Compound; Space group; Theory; Remark; Result
P4_2/mnm TaO2(100)/I4_1/a CaZnF4(112) interface; -; r²SCAN+rVV10 with HSE06 band edges; this method failed a lab check: a barrier's change between two metals on one substrate; "electron barrier 1.24 eV; hole barrier 6.59 eV"
monoclinic Cu2AsCl6; C2/c; r²SCAN+U+rVV10; -; "magnetisation 0.055 T; spin polarisation at Fermi level -100 %"
MoHg7As6P7; R3; r²SCAN+rVV10; -; net moment 0.00 μB/atom
KNaAgPS4; I-4; r2SCAN meta-GGA; -; "electrons per atom (filled shells, K 3p) 6.0; band centre from the valence band top (filled shells, K 3p) -13.57 eV; electrons per atom (filled shells, Ag 4d) 9.8; band centre from the valence band top (filled shells, Ag 4d) -3.23 eV; electrons per atom (filled shells, P 3p) 2.8; electrons per atom (filled shells, S 3p) 4.8"
ZnSc2Te4; Fd-3m; r²SCAN+rVV10; -; "electrons per atom (filled shells, Zn 3d) 10; band centre from the Fermi level (filled shells, Zn 3d) -7.36 eV; electrons per atom (filled shells, Sc 3d) 1.7; band centre from the Fermi level (filled shells, Sc 3d) -2.36 eV; electrons per atom (filled shells, Te 5s) 1.8; band centre from the Fermi level (filled shells, Te 5s) -11.02 eV"
triclinic CaFeV(P2O7)2; P1; r²SCAN+U shifted to the HSE06 gap; -; "refractive index at 589 nm (at 45° from b) 1.71; refractive index at 589 nm (at 48° from b) 1.73; refractive index at 589 nm (at 44° from a) 1.77"
scheelite hafnium germanate; -; r2SCAN meta-GGA; without LO-TO splitting; top optical phonon 800 cm-1
hexagonal La3Mg3PtAu2; P-62m; r2SCAN meta-GGA; metallic, and in good metals electrons carry most of the heat; "bulk over shear modulus 3.31; longitudinal sound speed 3.38 km/s; transverse sound speed 1.57 km/s; mean sound speed 1.77 km/s; Debye temperature 181 K; minimum lattice thermal conductivity 0.43 W/(m K)"